Simulation summary

Compound	Space group	Functional	Result
In2MoO6	Pbcn, no. 60	Meep, on r2SCAN with the gap of HSE06	wire-grid polarisation extinction ratio for 248 nm light 34.3 dB; optical transmission through the wire-grid polarizer (WGP) at 248 nm 44 %
Cd3ZnTe4	R3m	PET-MAD-S 1.6+D3(BJ) (machine-learned potential)	compression modulus 42 GPa
Pd5Ga2Sn	I4/mcm, no. 140	DFT-r2SCAN	ΔEf -0.57 eV per atom
Ca2Au3Ga4Ge	P-4m2, no. 115	DFT-r2SCAN	width of the photon-energy range with hyperbolic dispersion 0.00 eV; average imaginary part of the interband relative permittivity (800–2500 nm) 43